[r²SCAN] CuLa2Y in P4mm, #99: volume = 29.3 Å³/atom
[r2SCAN+rVV10] Be2SiS4 in P21: volume = 17.0 Å³/atom
[r²SCAN] MnNiAs in P63mc: volume = 14.2 Å³/atom
[r2SCAN+SOC] Ag3CuSe2 in R32, -1.5% biaxial strain in the (11-20) plane: volume = 21.0 Å³/atom